Simulation summary

Task: estimate the r2SCAN result for Sc11Fe4Ga9 in Cmmm.
Answer: 3d-projected electron count per Sc site in the occupied bands 1.9, scandium 3d band centre (filled states only, Fermi level at zero) -1.71 eV, 3d-projected electron count per Fe site in the occupied bands 6.9, iron 3d band centre (filled states only, Fermi level at zero) -1.73 eV, 4s-projected electron count per Ga site in the occupied bands 1.2 and gallium 4s band centre (filled states only, Fermi level at zero) -6.54 eV

Task: estimate the r2SCAN result for Sc5P4S in I4/m.
Answer: optical dielectric constant (real part, 633 nm) 9.4 and imaginary dielectric function ε_2(633 nm) 9.6

Task: estimate the r2SCAN result for Mn3Pd4Sn in Im-3m.
Answer: maximum on-site magnetic moment 4.24 μ_B, magnetisation μ_0M 0.00 T, absolute DOS spin polarization at E_F 0.00 % and energy advantage of parallel spin alignment over the best alternative arrangement -61 meV per magnetic atom

Task: estimate the HSE06 result for BaAsO3 in Fm-3m (remark: without LO-TO splitting).
Answer: highest-frequency Γ mode without LO–TO splitting 630 cm-1

Task: estimate the HSE06 + spin-orbit coupling result for Rb3Au3Sb2 in R-3m.
Answer: intrinsic conductivity per unit relaxation time (σ/τ) at T = 900 K 0.0015 ×10¹⁸ per Ω m s

Task: estimate the r2SCAN result for Ca2AuGa5 in Cmcm.
Answer: compression modulus 63 GPa

Task: estimate the r2SCAN result for X2-scandium monosilicate in C2/c.
Answer: high-frequency dielectric constant ε_∞ 3.62, ε_ionic 9.71, n 1.90, optical anisotropy Δn 0.030, normal-incidence reflectivity from ε_∞ 0.097 and electronic dipole polarizability 10.4 Å³ per formula unit
Experimentally, Sc2SiO5 (C2/c) has a refractive index of 1.86 (monoclinic C2/c, single crystal, greatest principal value).

Task: estimate the r2SCAN result for AcMg2H7 in P41212.
Answer: E_f -0.42 eV/atom

Q: What does r2SCAN give for klockmannite cupric selenide (remark: has imaginary modes)?
A: The most imaginary phonon frequency is -42 cm-1 and the phonon cutoff frequency is 275 cm-1.

Task: estimate the vdW-DF-cx result for PdPtB in Fdd2 (remark: doubtful: it includes the strain energy of another functional's geometry).
Answer: relative energy vs. Pmn21 ordering -9.356 meV per atom

Task: estimate the r2SCAN result for Ti3Nb2Mo in C2/m.
Answer: total magnetic moment per atom 0.00 μB per atom

Q: What does r2SCAN give for dihafnium selenide in P63/mmc?
A: The electronic density of states N(E_F) with SO coupling is 0.35 per eV per atom.

Task: estimate the r2SCAN shifted to the HSE06 gap result for Li4PmHo3Se8 in R-3m.
Answer: long-wavelength refractive index 2.48, high-frequency dielectric constant ε_∞ 6.16, refractive index n (λ = 589 nm) 2.66, zero-frequency electronic birefringence Δn(0) 0.112, optical birefringence at 589 nm 0.154 and direct absorption onset at α = 1 μm⁻¹ 3.38 eV

Task: estimate the r2SCAN+SOC result for Sb-site Ti in enargite-type Cu3SbS4 (1 of 4 replaced) (remark: doubtful: it includes the strain energy of another functional's geometry).
Answer: substitution energy E_sub -3.67 eV

Task: estimate the r2SCAN result for Zr3Mn2Ge3 in Cmcm.
Answer: shear modulus 78 GPa and elastic modulus (E) 192 GPa

Task: estimate the r2SCAN result for CrPt9Sb2 in P4/mmm.
Answer: ⟨q_Bader⟩(Cr) 1.13 e, ⟨q_Bader⟩(Pt) -0.36 e and ⟨q_Bader⟩(Sb) 1.06 e

Task: estimate the r2SCAN result for NaInSiF6 in P312.
Answer: V/N 16.1 Å³ per atom

Task: estimate the r2SCAN+rVV10 result for Co2AlSi2(11-20) grown on CaO(100) (remark: this method failed a lab check: work of separation).
Answer: work of interfacial separation 0.975 J m-2

Task: estimate the r2SCANh result for Li2VF6 in P42/mnm.
Answer: band gap calculated with the r2SCANh hybrid functional 2.42 eV and minimum direct gap minus fundamental gap from r2SCANh 0.03 eV

Q: What does r2SCAN with HSE06 band edges give for a C antisite on the N site in Al5C3N in P63mc?
A: The (0/−) level relative to the valence band maximum is 0.16 eV and the (0/−) level's depth below the conduction band minimum is 1.47 eV.

Task: estimate the r2SCAN+U result for UMoO5 in Pcca (at T = 600 K).
Answer: lattice thermal conductivity along the a axis within a single 100 nm grain 2.9 W/mK, intragranular κ_lat along the b axis (grain size 100 nm) 4.3 W/mK and lattice contribution to the thermal conductivity along c within one grain of size 100 nm 2.1 W/mK

Task: estimate the TASK result for ScZnAlO4 in R3m (-2.4% uniaxial strain along [0001]).
Answer: theoretical smallest valence-to-conduction band gap at the same k-point 5.064 eV

Q: What does r2SCAN with HSE06 band edges give for a Te antisite on the Ge site in SrGeTeO6 in P312 (remark: further charges may be stable)?
A: The emission linewidth at 300 K for hole capture by the +1 charge state is 0.76 eV.

Q: What does r2SCAN give for Y5ScAl6 in Immm?
A: The free-carrier plasma frequency is 3.30 eV, the RMS Fermi velocity is 5.23 ×10⁵ m/s, the ρ_0λ product is 26.1 ×10⁻¹⁶ Ω m², the smallest principal plasma frequency is 3.19 eV, the maximum plasma frequency is 3.36 eV and the resistivity scaling figure of merit ρλ for the best axis is 25.3 ×10⁻¹⁶ Ω m².